DFT results

| Crystal | Space group | Functional | Film's extinction coefficient k at 248 nm | Film's refractive index n at 248 nm |
|---|---|---|---|---|
| Mg-Pd-In compound MgPd$_2$In | Fm$\bar{3}$m | r2SCAN, with independent particles | 1.85 | 1.47 |
| Cu2CoSiO5 | C2/m | r2SCAN+U with the gap of HSE06, with independent particles | 0.36 | 1.99 |